| compound | symmetry | system | functional | result |
|---|---|---|---|---|
| rhombohedral InTe | R3m | Te-site F, site 3a at 0 0 0.49, in the growth that favours it most | r2SCAN+rVV10 with HSE06 band edges | formation energy at the VBM for charge state +1 1.12 eV; formation energy at the VBM for charge state 0 1.54 eV; formation energy at the VBM for charge state -1 1.64 eV; formation energy at the VBM for charge state -2 2.93 eV; formation energy at the VBM for charge state -3 4.12 eV |
| orthorhombic Sr2SnTe3 | Immm | - | DFT (PBEsol) | calculated minimum direct band gap 1.232 eV |
| orthorhombic CuMnHfSe4 | Imma | - | r2SCAN meta-GGA | d(log moment)/d(log volume) 0.53; hydrostatic bulk modulus 69.7 GPa |
| rhombohedral Sn3As4 | R-3 | - | r2SCAN meta-GGA | total magnetic moment per atom 0.0 μB per atom |
| ScIn2VO6 | R3 | - | r2SCAN + SOC | orbital moment per V atom for M ∥ [−0.08 −0.03 1] -0.027 Bohr magnetons |
| GdScH2Cl4 | P-6m2 | - | r2SCAN+rVV10 | minimum Gd–H interatomic distance 2.10 Å; minimum Sc–H interatomic distance 2.10 Å; minimum Sc–Cl interatomic distance 2.67 Å; minimum Gd–Cl interatomic distance 2.77 Å |
| hexagonal YGa3 | P63/mmc | - | r2SCAN meta-GGA | ε_2^inter(0.5 eV) 62; ε_2^inter(0.75 eV) 32; ε_2^inter(1 eV) 35; ε_2^inter(1.25 eV) 42; ε_2^inter(1.5 eV) 46; ε_2^inter(2 eV) 39 |
| triclinic C14H10ClN3O3S | P-1 | - | r2SCAN+rVV10 | minimum H–N interatomic distance 1.02 Å; minimum C–H interatomic distance 1.08 Å; minimum C–O interatomic distance 1.22 Å; minimum O–N interatomic distance 1.23 Å; minimum C–N interatomic distance 1.34 Å; distance between nearest carbon atoms 1.38 Å |
| La3Ru2Pd2Ge4 | Immm | - | r2SCAN meta-GGA | Pd NQCC (absolute value) 258 MHz; maximum palladium nuclear quadrupole resonance (NQR) frequency 77.4 MHz |
| K3Ba2PuO6 | C2/m | - | r2SCAN meta-GGA | atomic volume 19 Å³/atom |
| rhombohedral NiPd3Sb12 | R-3 | - | r2SCAN+rVV10 | electric field gradient (EFG) V_zz at nickel nuclei -1.18 ×10²¹ V/m²; EFG asymmetry parameter η at the Ni site 0.00; Ni NQCC (absolute value) 4.64 MHz; maximum nickel nuclear quadrupole resonance (NQR) frequency 2.32 MHz; electric field gradient (EFG) V_zz at palladium nuclei -1.01 ×10²¹ V/m²; EFG asymmetry parameter η at the Pd site 0.58 |
| rhombohedral Hf2GaSi3 | R-3m | - | DFT (PBEsol) | E_form -0.3 eV/atom |
| monoclinic MnTaTe4 | C2/m | - | r2SCAN+rVV10 | atomic volume 28 Å³/atom |
| orthorhombic YAuOTe | Cmme | - | r2SCAN meta-GGA | ⟨V_Bader⟩(Y) 14.1 Å^3; ⟨V_Bader⟩(Au) 22.1 Å^3; ⟨V_Bader⟩(O) 13.5 Å^3; ⟨V_Bader⟩(Te) 34.2 Å^3 |
| CsAgHfF6 | P312 | - | HSE06 hybrid DFT | lowest optical-branch frequency at the BZ center (negative for an imaginary mode) 33.88 1/cm |
| wurtz-stannite Cu2CdSiSe4(010) with an orthorhombic IrSi(101) overlayer | - | - | r2SCAN+rVV10 | shortest interatomic distance across the interface 2.42 Å |